Simulation summary

| Crystal | Symmetry | System | Theory | Remark | Result |
|---|---|---|---|---|---|
| AlInP2 | P-4m2, tetragonal | Ar at an interstitial site | r²SCAN, against HSE06's band edges | - | donor transition level below the conduction band minimum 1.83 eV; deepest defect level measured from the nearest band edge 0.44 eV |
| realgar (As4S4) | P21/c | Si on As's site | r²SCAN+rVV10, against HSE06's band edges | - | donor transition level below the conduction band minimum 2.01 eV; acceptor level position above E_v 1.02 eV; deepest defect level measured from the nearest band edge 1.02 eV; defect-related photoluminescence (PL) peak energy 0.90 eV; defect capture barrier E_b (classical) 0.61 eV |
| ZnMgSe2 | Pmn2_1, orthorhombic | Bi dopant on a Se site | r²SCAN+rVV10, against HSE06's band edges | - | donor transition level below the conduction band minimum 2.14 eV; acceptor level position above E_v 1.56 eV; deepest defect level measured from the nearest band edge 1.42 eV |
| SnIn2S | I-42d, tetragonal | Ga at an interstitial site | a hydrogen-like model (on r²SCAN+rVV10's band mass) | a hydrogen-like estimate | donor transition level below the conduction band minimum 0.00 eV; deepest defect level measured from the nearest band edge 0.00 eV |